First-principles data

With r²SCAN+rVV10, we obtain for rhombohedral LaYGeSe (No. 160) a worst-axis ρ0λ of 102 ×10⁻¹⁶ Ω m².

With r²SCAN + spin-orbit coupling, we obtain for p-type carriers in trigonal SrZn2P2 (No. 164) (remark: The undoped crystal's own electrons and holes change the coefficient by 10 μV/K or more up to 10¹⁸ per cm³ at 900 K, and the second set's often at heavier doping and lower temperature too. Those values hang on the gap, and on giving electrons and holes the same relaxation time. r2SCAN usually makes a gap too narrow. HSE06 gives these bands a gap of 1.45 eV) a Seebeck coefficient at 600 K and a carrier concentration of 1e+18 cm⁻³ of 558 μV/K, a Seebeck coefficient at 600 K and a carrier concentration of 1e+19 cm⁻³ of 362 μV/K, a Seebeck coefficient at 600 K and a carrier concentration of 1e+20 cm⁻³ of 183 μV/K and a Seebeck coefficient at 600 K and a carrier concentration of 1e+21 cm⁻³ of 67 μV/K.

With r2SCAN, we obtain for tetragonal Ta2WFe (No. 123) (AFM, alternating (110) planes) a density of states within about 0.4 eV of the Fermi energy of 0.755 states/eV per atom and a maximum site-projected spin moment of 1.238 μB.

With HSE06, we obtain for orthorhombic Ga5Sb3Te3 (No. 25) a calculated minimum direct energy gap of 0.775 eV.